{"formula": "triclinic C10H15N3OS", "sg": "P-1", "xc": "r²SCAN+rVV10", "energy above hull [meV/atom]": 161, "cohesive energy [eV/atom]": 4.57, "density [g/cm³]": 1.37}